Simulation summary

Compound, Symmetry, Method, Result
chalcopyrite ZnSnSb2, -, GAM, conventional cell volume (Z = 4) 554.4 Å³
L10 VPt, -, optB86b-vdW, conventional cell volume (Z = 1) 28.05 Å³; volume per atom 14.02 Å³
MgAu2Al, No. 194, r2SCAN meta-GGA, conventional cell volume (8 atoms) 142.8 Å³
AlHf2O3, No. 11, r2SCAN meta-GGA, conventional cell volume 158.9 Å³; number of formula units Z 2
Hf6NiGe2, No. 87, r2SCAN meta-GGA, conventional cell volume (Z = 4) 677.9 Å³; volume per atom 18.83 Å³
BaCuFeF7, No. 74, GGA-PBE, conventional cell volume (40 atoms) 657.2 Å³; volume per atom 16.43 Å³
YNbAl4, F-43m, GGA-PBEsol, conventional cell volume (24 atoms) 421.7 Å³
CaMg5Sb4, No. 164, r2SCAN+rVV10, conventional cell volume 270.2 Å³; number of formula units Z 1; volume per atom 27.02 Å³
K2CaCd2Te4, No. 12, HSE06 hybrid DFT, conventional cell volume (Z = 2) 640.2 Å³
ordered Ba4Ga2Hf0.5Ti0.5TeO12, No. 12, r2SCAN meta-GGA, conventional cell volume (80 atoms) 1064 Å³
CdBiO2I, No. 107, MACE-MPA-0 (machine-learned potential), conventional cell volume 214.8 Å³; number of formula units Z 2; volume per atom 21.48 Å³
YRh3Si2, No. 191, r2SCAN+rVV10, conventional cell volume 94.44 Å³; number of atoms in the cell 6
LaGe, No. 63, r2SCAN meta-GGA, conventional cell volume 216.2 Å³; number of formula units Z 4; volume per atom 27.03 Å³
cubic FeF3, No. 221, r2SCAN meta-GGA, conventional cell volume 56.84 Å³; number of formula units Z 1; volume per atom 14.21 Å³
Ti3Fe5, No. 229, GGA-PBEsol, conventional cell volume (Z = 2) 192.7 Å³
Sr6SnPbNF, No. 216, DFT-LDA, conventional cell volume 1066 Å³; number of formula units Z 4
In5NSb4, No. 82, GGA-PBEsol, conventional cell volume 589.2 Å³; number of formula units Z 2
YGa2, No. 191, rSCAN, conventional cell volume 62.51 Å³; number of formula units Z 1; volume per atom 20.84 Å³
CaAl2Ge2, No. 164, r2SCANh, conventional cell volume 107.6 Å³; number of atoms in the cell 5
ordered CdS0.5Te0.25Se0.25, No. 82, DFT-LDA, conventional cell volume (16 atoms) 425.0 Å³
monoclinic Ba2BiTaO6, -, GGA-PBEsol, conventional cell volume 310.4 Å³; number of atoms in the cell 20
GaV4S8, F-43m, r2SCAN meta-GGA, conventional cell volume (52 atoms) 913.6 Å³
NiCu2Sn4, No. 166, r2SCAN meta-GGA, conventional cell volume (hexagonal axes) 408.7 Å³; number of atoms in the cell 21
PtGeSe, No. 29, HSE06 hybrid DFT, conventional cell volume (12 atoms) 219.6 Å³